CsCdAuS2 (Cccm) | r2SCAN+rVV10 | unit cell volume (Z = 4) 554.4 Å³
β-Ti | PBE | unit cell volume 34.53 Å³ | number of atoms in the cell 2
Ba5P4 (Cmce) | PBEsol | unit cell volume (Z = 4) 1126 Å³ | volume per atom 31.28 Å³
ZrTi2N3 (P4/mmm) | PET-OMat-S (machine-learned potential) | unit cell volume 127.2 Å³ | number of atoms in the cell 12
GaInAs2 (R-3m) | PET-OMat-S (machine-learned potential) | unit cell volume (hexagonal axes) 259.0 Å³ | number of formula units Z 3
YScO3 (Pmn21) | PBEsol | unit cell volume (20 atoms) 228.6 Å³
TiNbO4 (Cmmm) | HSE06 | unit cell volume (12 atoms) 131.4 Å³ | volume per atom 10.95 Å³
MgCdZnO3 (P-3m1) | r2SCAN+rVV10 | unit cell volume 126.6 Å³ | number of atoms in the cell 12
SrH4O2Cl2 (C2/m) | r2SCAN | unit cell volume (18 atoms) 308.9 Å³
MoZn3Ga3 (R3) | r2SCAN | unit cell volume (hexagonal axes, Z = 3) 325.9 Å³
SnZnO2 (I4_1/amd) | PBEsol | unit cell volume (Z = 4) 210.3 Å³
zinc-blende MgS | PET-MAD-S 1.6 (machine-learned potential) | unit cell volume (Z = 4) 181.6 Å³